ScMn6Sn6 in P6/mmm
functional: r2SCAN
Sc-3d N(E_F) per eV per Sc atom: 0.77
Mn-3d N(E_F) per eV per Mn atom: 0.68
Sn-5s N(E_F) per eV per Sn atom: 0.024
Sn-5p N(E_F) per eV per Sn atom: 0.26

Ba₂AuZn₄Ga₃ in P4̄m2
functional: r2SCAN
Ba-5d N(E_F) per eV per Ba atom: 0.58
Au-5d N(E_F) per eV per Au atom: 0.064
Zn-3d N(E_F) per eV per Zn atom: 0.012
Ga-4s N(E_F) per eV per Ga atom: 0.037
Ga-4p N(E_F) per eV per Ga atom: 0.61

Fe₂Pd₃Pt₂ in C2/m
functional: r2SCAN
Fe-3d N(E_F) per eV per Fe atom: 0.71
Pd-4d N(E_F) per eV per Pd atom: 0.36
Pt-5d N(E_F) per eV per Pt atom: 0.35

Y₃RuAg₂ in P4/mmm
functional: r2SCAN
Y-4d N(E_F) per eV per Y atom: 0.70
Ru-4d N(E_F) per eV per Ru atom: 0.35
Ag-4d N(E_F) per eV per Ag atom: 0.066

La2PdPt4Al3 in P-4m2
functional: r2SCAN
La-5d N(E_F) per eV per La atom: 0.51
La-4f N(E_F) per eV per La atom: 0.072
Pd-4d N(E_F) per eV per Pd atom: 0.20
Pt-5d N(E_F) per eV per Pt atom: 0.18
Al-3p N(E_F) per eV per Al atom: 0.37

RhZn3Ga in P213
functional: r2SCAN
Rh-4d N(E_F) per eV per Rh atom: 0.28
Zn-3d N(E_F) per eV per Zn atom: 0.006
Ga-4s N(E_F) per eV per Ga atom: 0.059
Ga-4p N(E_F) per eV per Ga atom: 0.19

Ti3IrN in Cmcm
functional: r2SCAN
Ti-3d N(E_F) per eV per Ti atom: 0.46
Ir-5d N(E_F) per eV per Ir atom: 0.17
N-2p N(E_F) per eV per N atom: 0.026

SrMg2Zn in P4/nmm
functional: r2SCAN
Sr-4d N(E_F) per eV per Sr atom: 0.80
Zn-3d N(E_F) per eV per Zn atom: 0.005

L21 TmAu₂In
functional: r2SCAN
Tm-5d N(E_F) per eV per Tm atom: 0.67
Au-5d N(E_F) per eV per Au atom: 0.087
In-5s N(E_F) per eV per In atom: 0.039
In-5p N(E_F) per eV per In atom: 0.45

Ti₃Fe₂Rh in P4/mmm
functional: r2SCAN
Ti-3d N(E_F) per eV per Ti atom: 0.40
Fe-3d N(E_F) per eV per Fe atom: 0.35
Rh-4d N(E_F) per eV per Rh atom: 0.20

La2Cu5Zn in Cmcm
functional: r2SCAN
La-5d N(E_F) per eV per La atom: 1.08
La-4f N(E_F) per eV per La atom: 0.11
Cu-3d N(E_F) per eV per Cu atom: 0.080
Zn-3d N(E_F) per eV per Zn atom: 0.010

Sr₂Ga₃Al in Fmmm
functional: r2SCAN
Sr-4d N(E_F) per eV per Sr atom: 0.41
Ga-4s N(E_F) per eV per Ga atom: 0.007
Ga-4p N(E_F) per eV per Ga atom: 0.40
Al-3p N(E_F) per eV per Al atom: 0.39

NbMnCoIr in Pmmm
functional: r2SCAN
Nb-4d N(E_F) per eV per Nb atom: 0.78
Mn-3d N(E_F) per eV per Mn atom: 0.24
Co-3d N(E_F) per eV per Co atom: 0.18
Ir-5d N(E_F) per eV per Ir atom: 0.32

YTiIr2 in Fm-3m
functional: r2SCAN
Y-4d N(E_F) per eV per Y atom: 0.23
Ti-3d N(E_F) per eV per Ti atom: 1.19
Ir-5d N(E_F) per eV per Ir atom: 0.76

Zr2Ti4N3S3 in C2/c
functional: r2SCAN
Zr-4d N(E_F) per eV per Zr atom: 0.47
Ti-3d N(E_F) per eV per Ti atom: 0.91
N-2p N(E_F) per eV per N atom: 0.059
S-3p N(E_F) per eV per S atom: 0.093

Ba₆SbSe₄ in Cmcm
functional: r²SCAN+rVV10
Ba-5d N(E_F) per eV per Ba atom: 0.16
Sb-5s N(E_F) per eV per Sb atom: 0.004
Sb-5p N(E_F) per eV per Sb atom: 0.039
Se-4p N(E_F) per eV per Se atom: 0.011